First-principles data

Compound & Space group & Theory & Result \\
\hline
TaRuO4 & Pmmm & r2SCAN meta-GGA & volume of the unit cell 135.0 Å³; number of formula units Z 2 \\
La5Bi2Sb2 & Cmce, #64 & r2SCAN+rVV10 & cell volume 1217 Å³; number of atoms in the cell 36 \\
Cu10AlIn & P-62m, #189 & PET-OMat-S (machine-learned potential) & conventional cell volume 154.2 Å³; number of formula units Z 1; volume per atom 12.85 Å³ \\
Cs2SrPbBi2 & P-4m2, #115 & r2SCAN meta-GGA & unit cell volume 286.8 Å³; number of formula units Z 1 \\